First-principles data

BaPtTe [P63/mmc]; DFT-PBEsol; cell volume 169.9 Å³; number of atoms in the cell 6
TaAu3 [P-6m2]; DFT-PBEsol; cell volume 68.67 Å³; number of atoms in the cell 4